CsCeCuS₃ (Cmcm)
functional: r2SCAN+SOC
remark: The undoped crystal's own electrons and holes change the coefficient by 10 μV/K or more up to 10¹⁸ per cm³ at 600 K and up to 10¹⁹ at 900 K, and the second set's often at heavier doping and lower temperature too. Those values hang on the gap, and on giving electrons and holes the same relaxation time. r2SCAN usually makes a gap too narrow
undoped thermopower S at 600 K with relaxation time inversely proportional to the DOS: 622 μV K⁻¹
undoped thermopower S at 900 K with relaxation time inversely proportional to the DOS: 423 μV K⁻¹

Mg3Ag4In2 (P-3m1)
functional: DFT (r2SCAN)
silver 4d density of states at the Fermi energy per eV per silver atom: 0.028
indium 5s density of states at the Fermi energy per eV per indium atom: 0.051
indium 5p density of states at the Fermi energy per eV per indium atom: 0.43

Ba₂CaWO₆ (I4/m), at 300 K
functional: DFT (r2SCAN)
κ_lat: 1.5 W m-1 K-1
lattice thermal conductivity κ_pure of isotopically pure material: 1.5 W m-1 K-1
κL at 100 nm grain size: 1.4 W m-1 K-1
lattice thermal diffusivity: 0.64 mm²/s
constant-volume heat capacity: 2.28 MJ/(m³ K)
heat-capacity-weighted phonon–phonon linewidth in per cent of frequency: 5.0

Mg3Ag2Zn3 (Pmmm)
functional: DFT (r2SCAN)
mean atoms-in-molecules (AIM) charge on Mg: 1.56 e
mean atoms-in-molecules (AIM) charge on Ag: -1.34 e
mean atoms-in-molecules (AIM) charge on Zn: -0.67 e